DFT results

Q: What does r²SCAN give for AlHf₂Si [Amm2]?
A: The cell volume (8 atoms) is 143.8 Å³.

Q: What does PBE+U give for CoFeMn₄O₈ [F4̄3m]?
A: The cell volume (Z = 4) is 632.8 Å³.

Q: What does GGA-PBEsol give for GeRuTa [P4/nmm]?
A: The cell volume is 93.70 Å³ and the number of formula units Z is 2.

Task: estimate the rev-vdW-DF2 result for Se₄VW [Cmm2].
Answer: cell volume (Z = 2) 244.4 Å³

Task: estimate the MACE-MPA-0 (machine-learned potential) result for Co₄HfZr₃ [Pmmm].
Answer: cell volume 128.9 Å³ and number of formula units Z 1

Q: What does SevenNet-l3i5 (machine-learned potential) give for BBaCdFO₃ [P6̄]?
A: The cell volume is 109.0 Å³, the number of formula units Z is 1 and the volume per atom is 15.58 Å³.

Q: What does GGA-PBEsol give for Ti10CdIn [C2/m]?
A: The cell volume (Z = 2) is 412.2 Å³.

Q: What does GGA-PBEsol give for Co₂CuTa₂V [C2/m]?
A: The cell volume is 156.3 Å³ and the number of atoms in the cell is 12.

Q: What does GGA-PBEsol give for γ-CMo [P6̄m2]?
A: The cell volume (Z = 1) is 20.27 Å³.

Task: estimate the PET-OMat-S (machine-learned potential) result for GeSi₅W₃ [Cm].
Answer: cell volume 251.2 Å³ and number of atoms in the cell 18

Q: What does PET-OMat-S (machine-learned potential) give for Co₂NbPt [Fm3̄m]?
A: The cell volume is 218.6 Å³ and the number of atoms in the cell is 16.

Q: What does PET-OMat-S+D3(BJ) (machine-learned potential) give for Cl₅Cs₂In [I4mm]?
A: The cell volume is 579.1 Å³, the number of formula units Z is 2 and the volume per atom is 36.19 Å³.

Q: What does r2SCAN+rVV10 give for FGeN [Iba2]?
A: The cell volume (Z = 16) is 625.9 Å³.

Task: estimate the GGA-PBEsol result for LiNO3 [R-3c].
Answer: cell volume (hexagonal axes, 30 atoms) 283.4 Å³

Task: estimate the MS-PBEl result for F₆FrRu [R3̄].
Answer: cell volume (hexagonal axes) 518.3 Å³ and number of formula units Z 3

Task: estimate the r2SCAN+rVV10 result for AgGaSnSe4 [I-4].
Answer: cell volume (Z = 2) 374.9 Å³

Task: estimate the r²SCAN result for Al5PSb4 [I-4].
Answer: cell volume 547.8 Å³ and number of formula units Z 2

Task: estimate the PET-OMat-S (machine-learned potential) result for Hf3NbO8 [Pm-3m].
Answer: cell volume 130.0 Å³ and number of formula units Z 1

Q: What does LDA give for Bi₂O₅V [Cmc2₁] (remark: doubtful)?
A: The cell volume (Z = 4) is 471.7 Å³.

Task: estimate the vdW-DF2 result for Sn3PbSeS3 [P4/mmm].
Answer: cell volume 239.4 Å³, number of formula units Z 1 and volume per atom 29.93 Å³

Task: estimate the SevenNet-0 (machine-learned potential) result for Al₂Ga₅P₃Sb₄ [R3m].
Answer: cell volume (hexagonal axes, Z = 3) 1079 Å³

Task: estimate the GGA-PBEsol result for O₃RuV [P1̄].
Answer: cell volume (Z = 2) 98.41 Å³

Q: What does r²SCAN give for tetragonal NaO₃Ta [P4/mbm]?
A: The cell volume (Z = 2) is 118.6 Å³ and the volume per atom is 11.86 Å³.

Task: estimate the GGA-PBEsol result for Al₆As₂N₃P [Cm].
Answer: cell volume 365.7 Å³, number of formula units Z 2 and volume per atom 15.24 Å³